Within PBE, antiperovskite SnBa3O in Pm-3m, no. 221 is found to have a net moment of 0.00 μB/formula unit.